Computed values

Q: What does r²SCAN give for cubic InCsF$_3$ (Fm$\bar{3}$m)?
A: The formation energy is -2.72 eV atom⁻¹.

Task: estimate the r2SCAN+SOC result for orthorhombic Fe$_5$Hf$_2$B$_4$ (Fmmm).
Answer: orbital moment of Hf for c-axis magnetisation -0.007 μB

Task: estimate the r2SCAN+rVV10 result for rhombohedral Pb$_2$TlKBr$_6$ (R3).
Answer: distance to the convex hull 52 meV per atom, atomisation energy per atom 3.02 eV atom⁻¹, mass density 5.06 g/cm³ and E$_{form}$ (SOC) -1.112 eV atom⁻¹

Q: What does r²SCAN give for PbSO (P213) (remark: doubtful: the average over energy may be far from the value at the Fermi level itself, and can even change the other way)?
A: The mean density of states in a window of roughly ±0.4 eV centred on E$_F$ is 0.600 states/eV per atom.

Task: estimate the r2SCAN+rVV10 result for orthorhombic AgBa$_3$As$_4$ (Immm).
Answer: 5p orbital population per Ba atom (occupied states) 6.0, occupied Ba 5p band center relative to the Fermi level -13.57 eV, 4d orbital population per Ag atom (occupied states) 9.8, occupied Ag 4d band center relative to the Fermi level -4.79 eV, 4s orbital population per As atom (occupied states) 1.8 and occupied As 4s band center relative to the Fermi level -10.36 eV

Task: estimate the HSE06 result for rhombohedral MoTiBa$_3$O$_8$ (R3m).
Answer: calculated energy gap 4.16 eV

Q: What does r²SCAN give for monoclinic PdAcCsO$_3$ (C2/m)?
A: The m*$_{DOS}$ (electrons) is 1.4 m0, the conduction band effective density of states N$_c$ at 300 K is 4.3e+19 cm⁻³, the CB1–CB2 separation is 0.10 eV, the effective mass of holes is 3.0 m0, the m$_h$* (DOS) is 5.5 m0 and the effective density of states in the valence band at 300 K is 3.2e+20 cm⁻³.

Q: What does r²SCAN give for orthorhombic CuNi$_2$Mg$_3$ (Cmmm) (remark: metallic, and in good metals electrons carry most of the heat)?
A: The Pugh's ratio B/G is 2.65, the longitudinal acoustic velocity is 5.23 km/s, the speed of sound (transverse waves) is 2.62 km/s, the average sound velocity is 2.94 km/s, the Debye temp. is 362 K and the minimum lattice thermal conductivity is 0.99 W/(m·K).

Q: What does r2SCAN+rVV10 with dielectric-dependent hybrid r2SCAN band edges give for the tetragonal ZnSiAs$_2$ (100)/cubic ZnS (100) interface, fit 2 (remark: not checked against measurements)?
A: The valence band step from ZnS to ZnSiAs$_2$ is 1.44 eV and the conduction band step from ZnS to ZnSiAs$_2$ is -0.74 eV.

Q: What does r2SCAN+U give for monoclinic GeVO$_2$ (C2/m) (remark: metallic, and in good metals electrons carry most of the heat)?
A: The Pugh's ratio B/G is 2.11, the longitudinal acoustic velocity is 6.36 km/s, the speed of sound (transverse waves) is 3.43 km/s, the average sound velocity is 3.83 km/s, the Debye temp. is 496 K and the minimum lattice thermal conductivity is 1.4 W/(m·K).

Q: What does PET-MAD-S 1.6 (machine-learned potential) give for cubic In$_2$RhIr (Fm$\bar{3}$m)?
A: The bulk modulus B is 156 GPa.

Task: estimate the r2SCAN+rVV10 result for K5AsS4Br2 (Amm2).
Answer: CBM effective mass 1.90 m0

Task: estimate the r²SCAN result for orthorhombic ZnCaSrP$_2$ (Cmc2$_1$) (at 600 K).
Answer: median velocity of phonons carrying heat along the best-conducting direction 2.0 km/s and median lifetime of phonons carrying heat along the best-conducting direction 2.6 ps

Q: What does r²SCAN give for the (11-21) surface of Mo2C (P-31m) (ending in 3 Mo over 2 C)?
A: The E$_{vac}$ − E$_F$ is 4.66 eV.
In experiments on Mo2C (phase not stated), the work function is 4.74 eV.

Task: estimate the LDA result for the $\mathrm{Br_{S}}$ defect (site 6 of 8) in trigonal PtSn$_2$HfS$_8$ (P3m1) (1 in 24) (remark: doubtful).
Answer: net spin magnetization integrated over the cell 0.103 μB and maximum site-projected spin moment 0.009 μB

Q: What does r²SCAN give for tetragonal PbBa$_4$O$_5$ (I4)?
A: The bandgap pressure coefficient α$_P$ is -33.0 meV/GPa, the calculated volume deformation potential of the band gap a$_V$ is 2.27 eV, the calculated dE_g^dir/d ln V is 1.32 eV and the B is 68.7 GPa.

Task: estimate the r²SCAN result for Y3PtGa3Si2 (P-62m).
Answer: Y-site V$_{zz}$ -2.08 ×10²¹ V/m², Ga-site V$_{zz}$ -5.99 ×10²¹ V/m², EFG asymmetry parameter η at the Ga site 0.10, size of the Ga NMR quadrupolar coupling C$_Q$ 24.8 MHz and frequency of the uppermost Ga NQR line 12.4 MHz

Q: What does r²SCAN give for orthorhombic Nb$_4$TaTi$_3$ (Immm)?
A: The Ta-site V$_{zz}$ is -1.18 ×10²¹ V/m², the EFG asymmetry parameter η at the Ta site is 0.56, the size of the Ta NMR quadrupolar coupling C$_Q$ is 90.2 MHz and the frequency of the uppermost Ta NQR line is 18.7 MHz.

Q: What does r²SCAN give for monoclinic Zn$_2$Ni$_2$La$_3$ (C2/m)?
A: The spectral extent of optical hyperbolicity is 0.00 eV and the average interband ε₂ between 800 and 2500 nm is 41.

Task: estimate the r²SCAN result for the $\mathrm{V_{B}}$–$\mathrm{V_{As}}$ center in zinc-blende BAs (remark: v_As–v_B(-1) can rearrange into a lower defect; v_As–v_B can rearrange into a lower defect; v_As(0) can rearrange into a lower defect).
Answer: E$_{bind}$ for $\mathrm{V_{As}}$[0] + $\mathrm{V_{B}}$[-1] → ($\mathrm{V_{As}}$–$\mathrm{V_{B}}$)[-1] (> 0 is attractive) 2.40 eV

Q: What does r2SCAN+U+rVV10 give for trigonal CrHgKCl$_6$ (P$\bar{3}$1c)?
A: The 3p orbital population per Cl atom (occupied states) is 5.5 and the mean energy of the filled chlorine 3p states measured from the valence band edge is -1.71 eV.

Task: estimate the r2SCAN+rVV10 result for monoclinic Ag$_5$NaBr$_6$ (C2/m).
Answer: CBM effective mass 0.24 m0

Q: What does r2SCAN with HSE06 band edges give for Ni on V's site in brannerite-type CdV2O6 (C2/m) (in the growth that favours it most)?
A: The formation energy E$_f$ of the defect with charge -3 for a Fermi level at the top of the valence band is 10.53 eV.

Task: estimate the r²SCAN result for Sm3MnAlS7 (P63).
Answer: average second-order on-site IFC of Sm atoms 118 N/m, average second-order on-site IFC of Mn atoms 79 N/m, average second-order on-site IFC of Al atoms 217 N/m and average second-order on-site IFC of S atoms 120 N/m